Formula, Symmetry, Functional, Result
hexagonal Cd3Gd, P63/mmc, DFT (PBEsol), unit cell volume 182.6 Å³; number of formula units Z 2; volume per atom 22.83 Å³
orthorhombic GaErSr2S5, Cmc21, r2SCAN meta-GGA, unit cell volume (36 atoms) 857.5 Å³; volume per atom 23.82 Å³